Simulation summary

Formula & Symmetry & Method & (ρλ)_max (worst transport axis) [×10⁻¹⁶ Ω m²] \\
\hline
orthorhombic ZrIrAl & Pnma & DFT-r2SCAN & 25.2 \\
monoclinic FeTa$_{2}$Se$_{4}$ & C2/m & DFT-r2SCAN & 163 \\